First-principles data

Task: estimate the r²SCAN result for TaNiIr (Cmcm, #63).
Answer: 5d-projected local density of states at the Fermi level per eV per tantalum atom 0.48, 3d-projected local density of states at the Fermi level per eV per nickel atom 0.70 and 5d-projected local density of states at the Fermi level per eV per iridium atom 0.22

Q: What does r²SCAN give for KWMo2Te3 (P2_1/m, #11)?
A: The calculated E_gap is 0.00 eV.

Q: What does a fit to the RPA's screening (on r2SCAN's bands) give for HgCd4Te5 (I-4m2)?
A: The screening parameter μ is 1.12 Å⁻¹.

Task: estimate the r2SCAN with HSE06 band edges result for a missing Be atom (VBe) in Zn3BeSe4 (I-42m, #121).
Answer: ZPL of the conduction-band-to-defect transition (initial charge state -1) 1.97 eV, lattice relaxation energy for electron capture by the -1 charge state 0.34 eV, mean energy of the phonons coupled to electron capture by a center of charge -1 20 meV, lower-bound Huang-Rhys factor for capture of an electron by the defect with charge -1 17.1, classical electron capture barrier ΔE_b (initial charge -1) 1.96 eV and luminescence band maximum for radiative capture of an electron by the defect with charge -1 1.63 eV

Q: What does r²SCAN give for Zr5Si3B (P6_3/mcm, #193)?
A: The number of 4d electrons per zirconium atom in filled states is 3.1, the occupied Zr 4d band centre relative to E_F is -2.00 eV, the number of 3p electrons per silicon atom in filled states is 3.0, the occupied Si 3p band centre relative to E_F is -2.54 eV, the number of 2p electrons per boron atom in filled states is 2.3 and the occupied B 2p band centre relative to E_F is -2.17 eV.

Task: estimate the r2SCAN+U+rVV10 result for KSrMnI5 (C2/c).
Answer: minimum manganese–iodine bond distance d_min 2.71 Å, minimum strontium–iodine bond distance d_min 3.16 Å and minimum potassium–iodine bond distance d_min 3.45 Å

Task: estimate the r2SCAN+D3(BJ)-ATM+SOC result for Ge incorporated on the In sublattice (GeIn) in Sc3InGaN5 (R3m, #160) (sublattice concentration 1/4) (remark: doubtful: it includes the strain energy of another functional's geometry).
Answer: substitution energy E_sub 0.73 eV

Q: What does HSE06 give for SrMg6InGa (P4mm, #99)?
A: The mean density of states in a window of roughly ±0.4 eV centred on E_F is 0.333 states/eV per atom, the arithmetic mean of the Voigt and Reuss shear moduli is 21.18 GPa, the Young's modulus (Voigt–Reuss–Hill average) is 53.56 GPa, the frequency of the highest optical mode at Γ in the computed cell is 248.3 1/cm, the energy relative to the composition-weighted average of SrMg6Ga2 and SrMg6In2 in their P4/mmm forms is 1.023 meV atom⁻¹ and the Voigt-Reuss-Hill Poisson ratio ν_VRH is 0.265.

Q: What does r²SCAN give for Li2MgAl (F-43m, #216)?
A: The atomic volume is 18.2 Å³ per atom.

Q: What does PBEsol + spin-orbit coupling give for BiPtSe (P2_13, #198)?
A: The superconducting gap Δ is 0.14 meV, the superconducting gap spread is 48 %, the London penetration depth λ_L is 73 nm, the superconducting coherence length is 420 nm, the Sommerfeld constant γ including the electron-phonon factor (1 + λ) is 5.4 mJ/(K² mol of formula units) and the total DOS at the Fermi level (both spins) is 0.50 per eV per atom.

Q: What does r²SCAN give for Sc2IrO6 (P4_2/mnm, #136) (evaluated at temperature T = 600 K)?
A: The wavenumber below which vibrational modes carry 50% of the heat current is 74 1/cm and the wavenumber below which vibrational modes carry 90% of the heat current is 175 1/cm.

Task: estimate the LDA result for Ta4NiPt (I422, #97).
Answer: calculated E_gap 0.00 eV

Task: estimate the LDA result for LaSc2Cu (P4mm, #99) (using the LaY2Cu cell parameters).
Answer: lowest ω_opt(Γ) (< 0 if imaginary) 59.87 1/cm

Task: estimate the r²SCAN result for LaIr2B2C (I4/mmm, #139).
Answer: Im ε_inter at ħω = 3 eV 17 and Im ε_inter at ħω = 5 eV 7.9

Q: What does r²SCAN give for recoil-free γ-ray resonance absorption by europium-151 in EuUO3 (Pnma, #62)?
A: The Eu isomer shift δ (vs. EuF3) is -11.5 mm/s, the eQV_zz(Eu) is -17.79 mm/s, the EFG V_zz (Eu) is -14.2 ×10²¹ V/m² and the electric field gradient asymmetry η at the europium nucleus is 0.55.

Task: estimate the r²SCAN result for V2Te2O9 (Fdd2).
Answer: elastic stiffness constant C44 16.5 GPa, elastic stiffness constant C55 33.1 GPa and elastic stiffness constant C66 29.7 GPa